First-principles data

We ran r2SCAN on CrNi<sub>12</sub>Sb<sub>3</sub> in P4/mmm and found that its magnetic moment per formula unit is 3.80 μB.